First-principles data

| Formula | Symmetry | Method | Unit-cell volume [Å³] | Number of formula units Z |
|---|---|---|---|---|
| trigonal Li$_2$CsSb | P$\bar{3}$m1, #164 | r²SCAN+rVV10 | 243.9 | 2 |